DFT results

Task: estimate the r²SCAN result for thortveitite-type indium germanate (C2/m, #12).
Answer: pressure derivative of the highest zone-centre vibrational frequency 5.41 cm⁻¹ per GPa, Gruneisen parameter of the highest-frequency Gamma-point phonon 0.78, pressure derivative of the highest Raman-active phonon frequency 5.83 cm⁻¹ per GPa, minimum Grüneisen parameter of zone-center modes above 50 cm⁻¹ -1.25, bulk modulus B under hydrostatic conditions 147 GPa and ω_max(Γ) without LO-TO splitting 1020 1/cm

Q: What does r²SCAN give for tetragonal Ta3Fe2OsSb3 (I-4m2, #119)?
A: The pressure derivative of the highest zone-centre vibrational frequency is 2.57 cm⁻¹ per GPa, the Gruneisen parameter of the highest-frequency Gamma-point phonon is 1.45, the pressure coefficient of the highest-frequency Raman mode is 2.57 cm⁻¹ per GPa, the minimum Grüneisen parameter of zone-center modes above 50 cm⁻¹ is 1.43, the bulk modulus B under hydrostatic conditions is 193 GPa and the ω_max(Γ) without LO-TO splitting is 341 1/cm.